With r²SCAN, we obtain for trigonal magnesium tantalate [#150] an energy offset between the first and second valence bands of 0.00 eV.

Calculations on monoclinic LiIn₅Cl₆ [#12] with r²SCAN+rVV10 yield an energy offset between the first and second valence bands of 1.10 eV.

Calculations on rhombohedral Na₅AuSb₂ [#166] with r²SCAN+rVV10 yield an energy offset between the first and second valence bands of 0.00 eV.

Calculations on cubic ordered Ga₀.₇₅Al₀.₂₅Sb [#215] with r²SCAN+rVV10 yield an energy offset between the first and second valence bands of 0.00 eV.

Calculations on cubic Ra₂LuTaO₆ [#225] with r²SCAN yield an energy offset between the first and second valence bands of 0.00 eV.

Calculations on monoclinic Ca₂P₆O₁₇ [#4] with r²SCAN yield an energy offset between the first and second valence bands of 0.00 eV.

Calculations on monoclinic Rb₃Th₂NpN₆ [#12] with r²SCAN yield an energy offset between the first and second valence bands of 0.54 eV.

Calculations on monoclinic Tl₃NdAc₂Te₆ [#12] with r²SCAN+rVV10 yield an energy offset between the first and second valence bands of 0.82 eV.

Calculations on triclinic LiInNb₃Cl₉ [#2] with r²SCAN yield an energy offset between the first and second valence bands of 1.05 eV.

Calculations on monoclinic MgCd₂Te₃ [#9] with r²SCAN+rVV10 yield an energy offset between the first and second valence bands of 0.00 eV.

With r²SCAN+rVV10, we obtain for orthorhombic CsKTlSb [#38] an energy offset between the first and second valence bands of 0.28 eV.

With r²SCAN+rVV10, we obtain for monoclinic C₄H₈CdCl₂N₈ [#14] an energy offset between the first and second valence bands of 0.03 eV.

With r²SCAN+rVV10, we obtain for trigonal Rb₂NaGaCl₆ [#164] an energy offset between the first and second valence bands of 0.04 eV.

With r²SCAN+rVV10, we obtain for orthorhombic K₂AsP₂ [#69] an energy offset between the first and second valence bands of 0.91 eV.

Calculations on Ba3OSeS [P21/m] with r²SCAN+rVV10 yield an energy offset between the first and second valence bands of 0.02 eV.

With r²SCAN+rVV10, we obtain for C2H7AsO2 [C2/c] an energy offset between the first and second valence bands of 0.00 eV.